## MgCdSSe (Pmc2$_{1}$)
r²SCAN results
lowest optical phonon at the zone centre (negative if imaginary): 43.03 cm⁻¹
mean electronic relative permittivity: 4.811
long-wavelength refractive index (mean over directions): 2.193